Calculated properties

Crystal	Symmetry	Theory	r²SCAN valence-band split-off gap Δso [eV]	Spin splitting at the top of the valence band with the r2SCAN meta-GGA [meV]	Rashba spin-orbit coupling strength at the top of the valence band in r2SCAN [eV Å]	r²SCAN spin-splitting energy ΔE at the CBM [meV]	r²SCAN conduction-band-edge Rashba constant [eV Å]
half-Heusler TaRhSn	-	r²SCAN with spin-orbit coupling	0.075	0.000	0.00	0.000	0.04
LiSrAs	Pnma	r²SCAN with spin-orbit coupling	0.269	0.000	0.00	0.000	0.00